PBEsol run on tetragonal VW2Al3 (No. 123) finished: conventional cell volume (6 atoms) = 88.31 Å³
r²SCAN+rVV10 run on triclinic P2S7 (No. 2) finished: cell volume V (18 atoms) = 429.3 Å³